Simulation summary

- Bi$_8$K$_2$S$_{13}$ (space group C2/m): r2SCAN+rVV10 mean Bader atomic volume of potassium 21.5 Å3, mean Bader atomic volume of bismuth 22.4 Å3, mean Bader atomic volume of sulfur 29.8 Å3
- ZnO (space group P63mc): HSE06 hybrid DFT computed E$_g$ (direct) 2.43 eV, computed E$_g$^SOC 2.41 eV; vs experimental value: ZnO (phase not stated): band gap = 3.2 eV (probably optical gap); ZnO (wurtzite, P63mc): band gap = 3.37 eV
- C$_{22}$H$_{16}$F$_6$N$_4$O$_8$S$_2$U (space group P-1): r2SCAN+rVV10 3p orbital population per S atom (occupied states) 1.4, mean energy of the filled sulfur 3p states measured from the valence band edge -6.53 eV, 2p orbital population per F atom (occupied states) 5.1, mean energy of the filled fluorine 2p states measured from the valence band edge -6.23 eV
- Ti$_3$Sc$_4$O$_{12}$ (space group P1): r2SCAN meta-GGA (remark: signs depend on the cell's orientation) Pockels coefficient r$_{42}$ 0.33 pm/V, Pockels coefficient r$_{41}$ 0.28 pm/V, Pockels coefficient r$_{63}$ -0.18 pm/V, Pockels coefficient r$_{23}$ -0.17 pm/V, Pockels coefficient r$_{52}$ -0.16 pm/V, Pockels coefficient r$_{22}$ 0.01 pm/V